First-principles data

RbBiO3 (space group R-3) | r²SCAN | effective mass of holes in the a–b plane 7.7 m_e | hole mass parallel to the c-axis 12 m_e
AgZnAsO4 (space group I-4, no. 82) | r²SCAN | Ag-projected mean phonon frequency 70 cm-1 | Zn-projected mean phonon frequency 179 cm-1 | As-projected mean phonon frequency 323 cm-1 | O-projected mean phonon frequency 453 cm-1
GaPSe2S2 (space group P222) | r2SCAN+rVV10 shifted to the HSE06 gap | long-wavelength refractive index 2.28 | ε_∞ 5.18 | refractive index at 589 nm 2.39 | double refraction at long wavelengths 0.154 | optical anisotropy Δn (589 nm) 0.164 | Abbe no. 13
La4Zn3Bi8 (space group I-42m), (103) surface | r2SCAN+rVV10 | surface energy σ 0.76 J/m^2
GeSiO4 (space group Cmmm, no. 65) | GW (G₀W₀@r2SCAN) | calculated band-gap energy 6.28 eV
Ba4Bi2S (space group C2/m, no. 12) | r2SCAN+rVV10 | atomic volume 40.3 Å³ per atom
Au2HgSiS3Te (space group Cm), +0.75% biaxial strain in the (001) plane | LDA (remark: doubtful: the gap is so narrow that the bands may be crossed or inverted) | calculated band-gap energy 0.14 eV
MgCl2 on WSTe | r2SCAN+rVV10 with HSE06 band edges | CBO (MgCl2 − WSTe) 1.12 eV
BaMnO2 (space group Pna21, no. 33) | HSE06 | calculated minimum vertical gap between the valence and conduction bands 2.85 eV
Rb3NaV2Cl9 (space group C2/m) | HSE06 | maximum absolute site-projected moment within V spheres 2.10 μB
Cu3VO4 (space group I-42m), electrons | r2SCAN with spin–orbit coupling (remark: The undoped crystal's own electrons and holes change the coefficient by 10 μV/K or more up to 10¹⁹ per cm³ at 600 K and up to 10¹⁹ at 900 K, and the second set's often at heavier doping and lower temperature too. Those values hang on the gap, and on giving electrons and holes the same relaxation time. r2SCAN usually makes a gap too narrow. HSE06 gives these bands a gap of 1.79 eV) | peak relaxation-time-normalized power factor at 900 K with S at least 100 μV K⁻¹ in absolute value 15 ×10¹⁰ W/(m K² s)
IrPTe (space group Pca21, no. 29), temperature: 300 | r²SCAN | lattice thermal conductivity along the c axis at room temperature (BTE, r2SCAN) 34.70 W/mK
La2Pd4AgSn3 (space group P-4m2), 119Sn Mössbauer spectrum | r²SCAN | ⟨δ⟩ relative to CaSnO3 or SnO2 1.73 mm/s
amorphous HfZrYON (15.6 at.% Hf, 12.4 at.% Zr, 7.4 at.% Y, 59.4 at.% O and 5.2 at.% N) | r2SCAN+rVV10 (remark: a learned potential made the glass) | harmonic specific heat at 500 K 0.400 kJ/(kg K) | harmonic specific heat at 600 K 0.413 kJ/(kg K)
C13H14ClN (space group P21, no. 4) | r2SCAN+rVV10 | m_h* (∥ b) 2.5 m_e | hole effective mass along a 3.3 m_e
GdIn2 (space group P6/mmm, no. 191) | SCAN+rVV10 | net magnetization 2.45 Bohr magnetons per atom
amorphous indium aluminum tin silicon oxide (Al/(In+Al+Sn+Si) = 0.18, Sn/(In+Al+Sn+Si) = 0.15, Si/(In+Al+Sn+Si) = 0.11) | r²SCAN (remark: a learned potential made the glass) | ε_s 13.324
Pd7SbP2 (space group I4/mmm, no. 139), 121Sb Mössbauer spectrum | r²SCAN | Sb Mössbauer shift δ (w.r.t. InSb) 0.55 mm/s | electric quadrupole interaction parameter eQV_zz for antimony -2.46 mm/s | electric field gradient V_zz at Sb 5.61 ×10²¹ V/m² | EFG asymmetry parameter η at the Sb site 0.00
LaMoMnSi2 (space group I-4m2, no. 119) | r²SCAN | 3d orbital population per Mn atom (occupied states) 5.6 | manganese 3d band centre (filled states only, Fermi level at zero) -2.68 eV | 3p orbital population per Si atom (occupied states) 3.0 | silicon 3p band centre (filled states only, Fermi level at zero) -2.95 eV
Tl2Pb2S3 (space group C2/m, no. 12), -2% biaxial strain in the (001) plane | HSE06 | calculated smallest direct gap 1.409 eV
SrAg9Zn3 (space group C2/m), neutral O interstitial, 26-atom cell | PBEsol (remark: doubtful: it relaxed to a cell whose proportions differ from the given one's by over 8%) | mean density of states in a window of roughly ±0.4 eV centred on E_F 0.309 states/eV per atom
K2AlH5 (space group P4/mmm) | r2SCANh | calculated smallest direct gap 3.755 eV
Rb4HCl2F (space group P2/m) | HSE06 | calculated band-gap energy 5.04 eV
Na2Mg2RuH8 (space group Pbam) | r²SCAN | 4d orbital population per Ru atom (occupied states) 7.8 | occupied Ru 4d band centre relative to the VBM -1.34 eV | 1s orbital population per H atom (occupied states) 1.4 | occupied H 1s band centre relative to the VBM -3.03 eV